Computed values

MnO24P6Ti4 (No. 148), at 300 K / r2SCAN+U / lattice thermal conductivity (a) 2.0 W/(m K) / lattice thermal conductivity (b) 2.0 W/(m K) / lattice thermal conductivity (c) 1.5 W/(m K)
Ca4S5Sn (No. 79), at 300 K / DFT (r2SCAN) / lattice thermal conductivity (a) 4.1 W/(m K) / lattice thermal conductivity (b) 4.1 W/(m K) / lattice thermal conductivity (c) 5.2 W/(m K)
CaLa2HfO6 (P21/c), at 300 K / DFT (r2SCAN) / lattice thermal conductivity 2.3 W/(m K) / isotopically pure lattice thermal conductivity 2.3 W/(m K) / lattice thermal conductivity in 100 nm grains 1.7 W/(m K) / lattice thermal diffusivity 0.97 mm²/s / isochoric heat capacity 2.37 MJ/(m³ K) / heat capacity weighted anharmonic linewidth percent of frequency 4.3
Ga2Te4Zn (No. 121), at 300 K / r2SCAN+rVV10 / lattice thermal conductivity 6.3 W/(m K) / isotopically pure lattice thermal conductivity 6.5 W/(m K) / lattice thermal conductivity in 100 nm grains 3.6 W/(m K) / lattice thermal diffusivity 4.7 mm²/s / isochoric heat capacity 1.33 MJ/(m³ K) / heat capacity weighted anharmonic linewidth percent of frequency 0.83
AlCuTe4Zn2 (No. 121), at 600 K / r2SCAN+rVV10 / lattice thermal conductivity 5.4 W/(m K) / isotopically pure lattice thermal conductivity 5.5 W/(m K) / lattice thermal conductivity in 100 nm grains 2.8 W/(m K) / lattice thermal diffusivity 3.6 mm²/s / isochoric heat capacity 1.48 MJ/(m³ K) / heat capacity weighted anharmonic linewidth percent of frequency 3.0
O3Te (No. 52), at 300 K / DFT (r2SCAN) / lattice thermal conductivity (a) 26 W/(m K) / lattice thermal conductivity (b) 19 W/(m K) / lattice thermal conductivity (c) 21 W/(m K)
TlPd3O4 (Fm-3m), at 300 K / DFT (r2SCAN) / lattice thermal conductivity 9.3 W/(m K) / isotopically pure lattice thermal conductivity 10 W/(m K) / lattice thermal conductivity in 100 nm grains 7.0 W/(m K) / lattice thermal diffusivity 4.0 mm²/s / isochoric heat capacity 2.31 MJ/(m³ K)
K2NiF4-type Ca2O4Si (No. 139), at 600 K / DFT (r2SCAN) / lattice thermal conductivity 7.9 W/(m K) / isotopically pure lattice thermal conductivity 7.9 W/(m K) / lattice thermal conductivity in 100 nm grains 6.5 W/(m K) / lattice thermal diffusivity 2.2 mm²/s / isochoric heat capacity 3.58 MJ/(m³ K) / heat capacity weighted anharmonic linewidth percent of frequency 3.8
LaNiO4 (No. 2), at 600 K / r2SCAN+U / lattice thermal conductivity (a) 3.6 W/(m K) / lattice thermal conductivity (b) 3.4 W/(m K) / lattice thermal conductivity (c) 2.8 W/(m K)
Na2O4Se (No. 70), at 300 K / DFT (r2SCAN) / lattice thermal conductivity (a) 1.6 W/(m K) / lattice thermal conductivity (b) 1.7 W/(m K) / lattice thermal conductivity (c) 2.0 W/(m K)
MnO8Sn2Sr2 (No. 12), at 300 K / r2SCAN+U / lattice thermal conductivity 9.8 W/(m K) / isotopically pure lattice thermal conductivity 9.9 W/(m K) / lattice thermal conductivity in 100 nm grains 5.2 W/(m K) / lattice thermal diffusivity 4.3 mm²/s / isochoric heat capacity 2.29 MJ/(m³ K) / heat capacity weighted anharmonic linewidth percent of frequency 1.3
chalcopyrite CdGeP2, at 600 K / DFT (r2SCAN) / lattice thermal conductivity (a) 6.1 W/(m K) / lattice thermal conductivity (b) 6.1 W/(m K) / lattice thermal conductivity (c) 6.2 W/(m K)
haydeeite (Cl2Cu3H6MgO6), at 300 K / r2SCAN+rVV10 / lattice thermal conductivity (a) 6.1 W/(m K) / lattice thermal conductivity (b) 6.1 W/(m K) / lattice thermal conductivity (c) 2.2 W/(m K)
FeOSe (P21/c), at 300 K / DFT (r2SCAN) / lattice thermal conductivity (a) 2.0 W/(m K) / lattice thermal conductivity (b) 2.1 W/(m K) / lattice thermal conductivity (c) 2.4 W/(m K)
As4Ca3Cu2Zn2 (No. 164), at 300 K / DFT (r2SCAN) / lattice thermal conductivity (a) 4.9 W/(m K) / lattice thermal conductivity (b) 4.9 W/(m K) / lattice thermal conductivity (c) 2.1 W/(m K)
BFeO3 (No. 62), at 300 K / r2SCAN+U / lattice thermal conductivity (a) 12 W/(m K) / lattice thermal conductivity (b) 11 W/(m K) / lattice thermal conductivity (c) 10 W/(m K)
La4SbSeTe2 (No. 10), at 600 K / r2SCAN+rVV10 (remark: metallic, and in good metals electrons carry most of the heat; the lattice part leaves out scattering by electrons, so may be too high) / lattice thermal conductivity 7.0 W/(m K) / isotopically pure lattice thermal conductivity 7.0 W/(m K) / lattice thermal conductivity in 100 nm grains 5.1 W/(m K) / lattice thermal diffusivity 5.5 mm²/s / isochoric heat capacity 1.26 MJ/(m³ K) / heat capacity weighted anharmonic linewidth percent of frequency 1.9
K2O7Si2Sn2 (No. 164), at 600 K / DFT (r2SCAN) / lattice thermal conductivity 1.9 W/(m K) / isotopically pure lattice thermal conductivity 2.0 W/(m K) / lattice thermal conductivity in 100 nm grains 1.7 W/(m K) / lattice thermal diffusivity 0.82 mm²/s / isochoric heat capacity 2.39 MJ/(m³ K) / heat capacity weighted anharmonic linewidth percent of frequency 5.5
MgSn2Se4 (C2/m), at 300 K / r2SCAN+rVV10 / lattice thermal conductivity 0.99 W/(m K) / isotopically pure lattice thermal conductivity 1.0 W/(m K) / lattice thermal conductivity in 100 nm grains 0.79 W/(m K) / lattice thermal diffusivity 0.62 mm²/s / isochoric heat capacity 1.60 MJ/(m³ K) / heat capacity weighted anharmonic linewidth percent of frequency 5.1
EuLi2O4Si (No. 152), at 600 K / DFT (r2SCAN) / lattice thermal conductivity (a) 1.9 W/(m K) / lattice thermal conductivity (b) 1.9 W/(m K) / lattice thermal conductivity (c) 1.9 W/(m K)
O6OsRuSr (No. 149), at 600 K / DFT (r2SCAN) / lattice thermal conductivity (a) 3.2 W/(m K) / lattice thermal conductivity (b) 3.2 W/(m K) / lattice thermal conductivity (c) 1.6 W/(m K)
NiMoO4 (Cmcm), at 600 K / r2SCAN+U / lattice thermal conductivity (a) 5.2 W/(m K) / lattice thermal conductivity (b) 4.5 W/(m K) / lattice thermal conductivity (c) 4.3 W/(m K)
Ca3YAs3 (P213), at 600 K / DFT (r2SCAN) / lattice thermal conductivity 1.3 W/(m K) / isotopically pure lattice thermal conductivity 1.3 W/(m K) / lattice thermal conductivity in 100 nm grains 1.2 W/(m K) / lattice thermal diffusivity 0.78 mm²/s / isochoric heat capacity 1.64 MJ/(m³ K) / heat capacity weighted anharmonic linewidth percent of frequency 3.0
Ba8SrSb6 (R-3), at 600 K / r2SCAN+rVV10 / lattice thermal conductivity 0.54 W/(m K) / isotopically pure lattice thermal conductivity 0.54 W/(m K) / lattice thermal conductivity in 100 nm grains 0.45 W/(m K) / lattice thermal diffusivity 0.57 mm²/s / isochoric heat capacity 0.95 MJ/(m³ K) / heat capacity weighted anharmonic linewidth percent of frequency 7.5
F6MgMn (No. 148), at 600 K / r2SCAN+U / lattice thermal conductivity 4.0 W/(m K) / isotopically pure lattice thermal conductivity 4.0 W/(m K) / lattice thermal conductivity in 100 nm grains 3.5 W/(m K) / lattice thermal diffusivity 1.2 mm²/s / isochoric heat capacity 3.31 MJ/(m³ K) / heat capacity weighted anharmonic linewidth percent of frequency 4.9
Na8O6U (No. 148), at 600 K / r2SCAN+rVV10 / lattice thermal conductivity 2.1 W/(m K) / isotopically pure lattice thermal conductivity 2.1 W/(m K) / lattice thermal conductivity in 100 nm grains 1.7 W/(m K) / lattice thermal diffusivity 0.88 mm²/s / isochoric heat capacity 2.35 MJ/(m³ K) / heat capacity weighted anharmonic linewidth percent of frequency 7.5